When monoclinic ZnRuO$_4$ (P2/c) is calculated with DFT (r2SCAN), the mean Bader basin volume V$_{Bader}$ of Zn is 8.5 Å3, the mean Bader basin volume V$_{Bader}$ of Ru is 9.5 Å3 and the mean Bader basin volume V$_{Bader}$ of O is 11.4 Å3.

When Ba2AgP (R3m) is calculated with r2SCAN+rVV10, the m$_e$* is 0.46 m₀.

When triclinic C$_{18}$H$_{10}$Cl$_2$O$_2$S$_2$ (P-1) is calculated with rVV10 (remark: doubtful), the m$_e$* is 5.05 m₀.

We ran DFT (r2SCAN) on tetragonal Y$_5$MgRh$_4$ (P4/mmm) and found that its interband contribution to ε$_2$ at 0.5 eV is 76, its interband contribution to ε$_2$ at 0.75 eV is 45, its interband contribution to ε$_2$ at 1 eV is 29, its interband contribution to ε$_2$ at 1.25 eV is 19, its interband contribution to ε$_2$ at 1.5 eV is 14 and its interband contribution to ε$_2$ at 2 eV is 8.8.

We ran r2SCAN+rVV10 on C16H8O8Th (C2/c) and found that its E_above_hull is 185 meV atom⁻¹, its E$_{coh}$ per atom is 5.91 eV atom⁻¹, its theoretical density is 2.15 g cm⁻³ and its heat of formation with spin-orbit effects included is -0.727 eV atom⁻¹.

We ran DFT (r2SCAN) on Y2Zn5Ge (Cmcm) and found that its perceptual lightness L* is 77, its redness (a*) is 3, its CIELAB yellow-blue coordinate b* is 1 and its colour coordinate C* (CIELAB) is 3.

When monoclinic Ta$_2$NiSi$_2$ (C2/m) is calculated with DFT (r2SCAN), the reflectivity for light of wavelength 450 nm is 48 %, the reflectivity for light of wavelength 550 nm is 49 %, the reflectivity for light of wavelength 633 nm is 50 % and the reflectivity for light of wavelength 650 nm is 51 %.

When monoclinic Na$_3$Y$_2$RhO$_6$ (C2/m) is calculated with hybrid DFT (HSE06), the computed VBM–CBM gap is 3.72 eV.